Simulation summary

Compound  Symmetry  Theory  Result
Rb2S2  Immm  r2SCAN+rVV10  computed smallest direct gap 2.13 eV
Sr2CuNTe  P4/mmm  r2SCAN+rVV10  E_f -1.0 eV/atom